First-principles data

Q: What does PET-MAD-S 1.6 (machine-learned potential) give for SnZn5Ca6 in Immm?
A: The volume is 25.1 Å³ per atom.

Q: What does r²SCAN give for BeRaH4 in Ama2?
A: The volume is 14.5 Å³ per atom.